DFT results

According to mBEEF, beta-nickel monoaluminide has a cell volume (Z = 1) of 23.24 Å³.